Calculated properties

Al2 Ga1 Te3 (C2/m) | rVV10 | cell volume (Z = 4) 765.7 Å³
F6 K2 Ti1 (P-3m1) | r2SCAN meta-GGA | volume of the unit cell 129.5 Å³ | number of atoms in the cell 9
Cd1 Ge1 P1 Sb1 (I2_12_12_1) | PET-OMat-S (machine-learned potential) | unit cell volume 442.8 Å³ | number of atoms in the cell 16
Bi1 Sc4 Sn1 Te2 (P2/m) | HSE06 hybrid DFT | unit cell volume 206.5 Å³ | number of formula units Z 1
Zr (Fm-3m) | PET-OMat-S (machine-learned potential) | cell volume V (4 atoms) 92.74 Å³ | volume per atom 23.19 Å³
ScGaN2 (R-3m) | r2SCAN meta-GGA | unit cell volume (hexagonal axes) 124.4 Å³ | number of formula units Z 3 | volume per atom 10.37 Å³
C14H18Br4GeN2 (Cmce) | r2SCAN+rVV10 | unit cell volume (156 atoms) 1725 Å³ | volume per atom 11.06 Å³
Cd3 O14 Pb1 Ta4 (R-3m) | GGA-PBEsol | unit cell volume (hexagonal axes, Z = 3) 860.7 Å³
Ga2 N1 (P222_1) | r2SCAN meta-GGA | cell volume (78 atoms) 1090 Å³ | volume per atom 13.97 Å³
Ca1 Mg1 Se2 (Cmcm) | r2SCAN+rVV10 | volume of the unit cell 402.6 Å³ | number of formula units Z 4
Na4SSe (P4/mmm) | r2SCAN+D3(BJ) | unit-cell volume 143.2 Å³ | number of atoms in the cell 6 | volume per atom 23.87 Å³
Au2 Na6 O1 (Fm-3m) | r2SCAN meta-GGA | unit cell volume (36 atoms) 803.2 Å³ | volume per atom 22.31 Å³